HSE06 gives KRaTaS4 (P21/m) a calculated E_g (direct) of 3.56 eV, a calculated energy gap including spin-orbit interaction of 3.54 eV and a calculated direct band gap with SOC of 3.56 eV. HSE06 predicts that Cs2La2PaSe6 (C2/m) has a calculated E_g (direct) of 2.17 eV. HSE06 gives LiGaCr4Se8 (F-43m) a calculated E_g (direct) of 0.88 eV. HSE06 predicts that LaAgOSe (P4/nmm) has a calculated E_g (direct) of 2.18 eV. HSE06 gives ordered CuI0.5Cl1.5 (Pm) a calculated E_g (direct) of 1.45 eV. HSE06 predicts that SiS2 (Pna21) has a calculated E_g (direct) of 4.31 eV and a calculated energy gap including spin-orbit interaction of 4.17 eV. r2SCAN+U predicts that beta-NaFeO2-type LiFeO2 has a calculated E_g (direct) of 3.63 eV. HSE06 predicts that C8H23AgN2O5 (P-1) has a calculated E_g (direct) of 5.14 eV and a calculated energy gap including spin-orbit interaction of 5.10 eV. HSE06 predicts that BeB4O6(OH)2 (P21) has a calculated E_g (direct) of 9.20 eV. HSE06 predicts that K6EuBr8 (Fm-3m) has a calculated E_g (direct) of 3.20 eV. GW (G0W0@r2SCAN) gives Cd3ZnTe4 (I-42m) a calculated E_g (direct) of 2.01 eV, a QP weight at the VBM of 0.78, a Z_CBM of 0.80, a calculated energy gap including spin-orbit interaction of 1.75 eV and a calculated direct band gap with SOC of 1.75 eV. r2SCANh gives Cs2HgSiTe4 (I-42m) a calculated E_g (direct) of 2.14 eV, a calculated energy gap including spin-orbit interaction of 1.57 eV, a crystal density of 5.34 g cm⁻³ and a ΔE vs. competing phases of 19 meV per atom. HSE06 predicts that K2ZnSn2Se6 (P4/ncc) has a calculated E_g (direct) of 2.54 eV, a calculated energy gap including spin-orbit interaction of 2.42 eV and a calculated direct band gap with SOC of 2.42 eV. As measured, K2ZnSn2Se6 (tetragonal) has a band gap of 1.71 eV. HSE06 gives C9H22ClNO6 (P-1) a calculated E_g (direct) of 7.43 eV and a calculated energy gap including spin-orbit interaction of 7.43 eV. HSE06 predicts that NaYbGeO4 (Pnma) has a calculated E_g (direct) of 5.00 eV. HSE06 predicts that Ca3Th2ZrP6 (C2/m) has a calculated E_g (direct) of 1.08 eV, a calculated energy gap including spin-orbit interaction of 0.39 eV and a calculated direct band gap with SOC of 0.97 eV.